DFT results

orthorhombic Sr6Cu2AuBi3 (Immm) by r²SCAN (remark: doubtful) => m_h* (harmonic average over directions) 0.156 m₀
monoclinic Hf3Cu2Zn4 (C2/m) by r²SCAN => formation energy from the elements -0.2 eV per atom
Ta4Nb3 (R-3m) by r²SCAN (remark: metallic, and in good metals electrons carry most of the heat) => κ_e (Wiedemann–Franz, 300 K) 37 W/(m·K), B/G 3.53, longitudinal wave speed c_L 4.47 km s⁻¹, transverse speed of sound 2.02 km s⁻¹, mean sound speed 2.28 km s⁻¹, Debye temperature 259 K, minimum phonon thermal conductivity 0.69 W/(m·K)
orthorhombic Cu3SF (Pbcm) by r²SCAN+rVV10 => cell volume per atom 13 A^3/atom
trigonal SnGe2SeTe2 (P-3m1), under biaxial strain of +3% in the (11-20) plane, other dimensions fixed by r²SCAN (remark: doubtful) => strain energy E_s 17.19 meV per atom
MoNi12Sn3 (P4/mmm) by r²SCAN => compression modulus 198 GPa
rhombohedral Li3Y3HfS8 (R-3m) by r²SCAN => cell volume per atom 21 A^3/atom
WCuNi6 (P4/mmm) by HSEsol => cell volume per atom 11 A^3/atom